Simulation summary

formula; space group; functional; result
Ce6SiO12; R-3; PBEsol; cell volume V (hexagonal axes, 57 atoms) 790.0 Å³
NiCo₃Se₄S₄; C2/m, No. 12; rVV10; "conventional cell volume 416.5 Å³; number of atoms in the cell 24; volume per atom 17.36 Å³"
AlGaNb; Imm2, No. 44; r2SCAN; "cell volume 97.20 Å³; number of formula units Z 2; volume per atom 16.20 Å³"
BiSb₆As; R3m, No. 160; PBEsol; cell volume V (hexagonal axes, Z = 3) 713.9 Å³
kesterite-type SnZnCu₂S₄; -; r²SCAN+SOC; unit-cell volume (Z = 2) 317.1 Å³
RhRb₄GeCl₁₂; P4/mmm, No. 123; r²SCAN+rVV10; "cell volume 470.9 Å³; number of atoms in the cell 18"
Sn₂Ru; I4/mcm, No. 140; PET-MAD-S 1.6 (machine-learned potential); "unit cell volume 234.0 Å³; number of atoms in the cell 12"
Zr5Pb2C3; R-3m; r2SCAN; unit cell volume (hexagonal axes, 30 atoms) 525.9 Å³
Nb₂CN; R3̄m, No. 166; MACE-MPA-0 (machine-learned potential); volume of the unit cell (hexagonal axes, Z = 6) 269.1 Å³
NiPdPtMn; Pmmm, No. 47; optB86b-vdW; cell volume V (Z = 1) 54.20 Å³
AgP2BiSe6; R-3; PBE+D3(BJ); "cell volume (hexagonal axes) 1485 Å³; number of formula units Z 6"
Mg₂Si₃Te₆S₂; C2, No. 5; r²SCAN+rVV10; volume of the conventional unit cell (Z = 2) 875.4 Å³
BiBa₂I; P4/mmm, No. 123; r2SCAN; "unit cell volume 183.1 Å³; number of formula units Z 1; volume per atom 45.78 Å³"
NH₄Cl phase III; -; rVV10; "unit cell volume (6 atoms) 55.37 Å³; volume per atom 9.228 Å³"
zinc-blende MgSe; -; PBEsol; "volume of the unit cell 209.2 Å³; number of formula units Z 4; volume per atom 26.14 Å³"
Ga₂B₂N₃As; Cm, No. 8; PET-OMat-S (machine-learned potential); "cell volume V (16 atoms) 173.0 Å³; volume per atom 10.82 Å³"
Fe3Co4; I4/mmm; r2SCAN; volume of the unit cell (Z = 2) 158.5 Å³
AlAc₃O₆; Cmc2₁, No. 36; r2SCAN; "volume of the unit cell 684.0 Å³; number of formula units Z 4; volume per atom 17.10 Å³"
AlZn₂NaSe₄; R3̄m, No. 166; r²SCAN+rVV10; unit cell volume (hexagonal axes, Z = 3) 518.6 Å³
In₅As₂Sb₃; I4̄m2, No. 119; LAK; "volume of the unit cell 688.7 Å³; number of formula units Z 2; volume per atom 34.44 Å³"
Cu₄NaSe₂S₂; P3m1, No. 156; PBEsol; "volume of the conventional unit cell (9 atoms) 157.9 Å³; volume per atom 17.55 Å³"
FeV₇; I4/mmm, No. 139; PBEsol; "unit-cell volume 198.7 Å³; number of atoms in the cell 16"
GaNi; Cmcm, No. 63; HISS; "volume of the conventional unit cell 98.90 Å³; number of atoms in the cell 8"
BiRaO₂I; Cmcm, No. 63; PBEsol; "volume of the conventional unit cell 517.2 Å³; number of atoms in the cell 20; volume per atom 25.86 Å³"
Ga₂InZn₃Pd₃Rh₃; Cmm2, No. 35; PET-OMat-S (machine-learned potential); conventional cell volume (24 atoms) 354.9 Å³
Ag2LuBiTe4; P2/m; PBEsol; unit-cell volume (Z = 1) 220.8 Å³
stannite-type SnMnCu₂S₄; -; PBE; "volume of the unit cell 330.9 Å³; number of formula units Z 2; volume per atom 20.68 Å³"
Ta₂O₁₃Se₄; Pc, No. 7; r²SCAN+rVV10; cell volume V (38 atoms) 528.6 Å³
AlGaO₃; R3c, No. 161; LAK; "volume of the conventional unit cell (hexagonal axes, Z = 6) 276.2 Å³; volume per atom 9.206 Å³"
CdPb₂Cl₂F₄; I4/mmm, No. 139; r²SCAN+rVV10; unit cell volume (18 atoms) 316.3 Å³
gamma-GaSe; -; LDA; "unit cell volume (hexagonal axes) 284.1 Å³; number of atoms in the cell 12"
Cu₃Pt₄; R3, No. 146; SevenNet-0 (machine-learned potential); "cell volume (hexagonal axes) 297.0 Å³; number of formula units Z 3"